1. K2SmPuTe4 (space group P2/m, monoclinic): r²SCAN+rVV10 net moment of the non-4f electrons 0.00 μB per formula unit
2. PrCr4Al8 (space group I4/mmm, tetragonal): DFT-r2SCAN net moment of the non-4f electrons 0.00 μB per formula unit